Computed values

According to r2SCAN, Cs3F7Pu (Cm, monoclinic) has a volume of the conventional unit cell (Z = 2) of 535.0 Å³.